[r2SCAN+D4] Sb3AsO2S4 (space group P-1, triclinic): minimum energy spacing between the highest and second-highest valence bands near the band edge = 0.32 eV, mh* along the lightest direction = 0.72 m0, hole effective mass in the heaviest direction = 28.52 m0, VB1–VB2 splitting at the VBM = 0.54 eV, mean in-plane effective mass of holes mh* = 2.03 m0, energy separation between the CBM and the opposite-spin conduction band edge = 0.00 eV
[r2SCAN+D4] mercury(II) bromide iodide (space group Pmmn, orthorhombic): minimum energy spacing between the highest and second-highest valence bands near the band edge = 0.20 eV, mh* along the lightest direction = 0.42 m0, hole effective mass in the heaviest direction = 9.03 m0, VB1–VB2 splitting at the VBM = 0.28 eV, average in-plane me* = 0.24 m0
[r2SCAN+D4] BC2N (space group P2221, orthorhombic): minimum energy spacing between the highest and second-highest valence bands near the band edge = 0.18 eV, mh* along the lightest direction = 0.43 m0, hole effective mass in the heaviest direction = 0.67 m0, VB1–VB2 splitting at the VBM = 0.19 eV
[r2SCAN+D4] Li2BiO2(OH) (space group Pm, monoclinic): minimum energy spacing between the highest and second-highest valence bands near the band edge = 1.16 eV, mh* along the lightest direction = 0.39 m0, hole effective mass in the heaviest direction = 28.18 m0, VB1–VB2 splitting at the VBM = 1.32 eV, mean in-plane effective mass of holes mh* = 0.52 m0